Ba3GeO5 in I4/mcm, holes; r2SCAN + SOC; thermopower S with 1e+18 carriers/cm³ at 300 K 732 μV K⁻¹; thermopower S with 1e+19 carriers/cm³ at 300 K 534 μV K⁻¹; thermopower S with 1e+20 carriers/cm³ at 300 K 339 μV K⁻¹; thermopower S with 1e+21 carriers/cm³ at 300 K 157 μV K⁻¹
cesium aluminate (CsAlO2) in Fd-3m, electron transport; HSE06 + SOC; thermopower S with 1e+18 carriers/cm³ at 300 K -357 μV K⁻¹; thermopower S with 1e+19 carriers/cm³ at 300 K -171 μV K⁻¹; thermopower S with 1e+20 carriers/cm³ at 300 K -48 μV K⁻¹
NaZn(CO3)(OH) in Pc, p-type carriers; r2SCAN + SOC; thermopower S with 1e+18 carriers/cm³ at 300 K 695 μV K⁻¹; thermopower S with 1e+19 carriers/cm³ at 300 K 497 μV K⁻¹; thermopower S with 1e+20 carriers/cm³ at 300 K 304 μV K⁻¹; thermopower S with 1e+21 carriers/cm³ at 300 K 142 μV K⁻¹
Hf1 O6 Sr2 Zr1 in Fm-3m, p-type carriers; HSE06 + SOC; thermopower S with 1e+18 carriers/cm³ at 300 K 724 μV K⁻¹; thermopower S with 1e+19 carriers/cm³ at 300 K 526 μV K⁻¹; thermopower S with 1e+20 carriers/cm³ at 300 K 330 μV K⁻¹; thermopower S with 1e+21 carriers/cm³ at 300 K 150 μV K⁻¹
niobium oxide diiodide (NbOI2) in C2, electron transport; HSE06 + SOC; thermopower S with 1e+18 carriers/cm³ at 300 K -574 μV K⁻¹; thermopower S with 1e+19 carriers/cm³ at 300 K -378 μV K⁻¹; thermopower S with 1e+20 carriers/cm³ at 300 K -200 μV K⁻¹; thermopower S with 1e+21 carriers/cm³ at 300 K -39 μV K⁻¹
Sc3InS6 in R3, holes; HSE06 + SOC; thermopower S with 1e+18 carriers/cm³ at 300 K 480 μV K⁻¹; thermopower S with 1e+19 carriers/cm³ at 300 K 291 μV K⁻¹; thermopower S with 1e+20 carriers/cm³ at 300 K 148 μV K⁻¹; thermopower S with 1e+21 carriers/cm³ at 300 K 73 μV K⁻¹
C6H6AgClN4O4 in P-1, electron transport; HSE06 + SOC; thermopower S with 1e+18 carriers/cm³ at 300 K -674 μV K⁻¹; thermopower S with 1e+19 carriers/cm³ at 300 K -476 μV K⁻¹; thermopower S with 1e+20 carriers/cm³ at 300 K -280 μV K⁻¹; thermopower S with 1e+21 carriers/cm³ at 300 K -93 μV K⁻¹
Li4 Pt3 Si1 in R32, p-type carriers; r2SCAN + SOC (remark: The undoped crystal's own electrons and holes change the coefficient by 10 μV/K or more up to 10²¹ per cm³ at 300 K, up to 10²¹ at 600 K and up to 10²¹ at 900 K, and the second set's often at heavier doping and lower temperature too. Those values hang on the overlap, and on giving electrons and holes the same relaxation time. HSE06 gives these bands no gap); thermopower S with 1e+18 carriers/cm³ at 300 K 0 μV K⁻¹; thermopower S with 1e+19 carriers/cm³ at 300 K 0 μV K⁻¹; thermopower S with 1e+20 carriers/cm³ at 300 K 0 μV K⁻¹; thermopower S with 1e+21 carriers/cm³ at 300 K 3 μV K⁻¹